Simulation summary

DFT (r2SCAN) gives InGa3Sb4 (R3m, rhombohedral) a volume of the conventional unit cell (hexagonal axes) of 730.5 Å³, a number of formula units Z of 3 and a volume per atom of 30.44 Å³.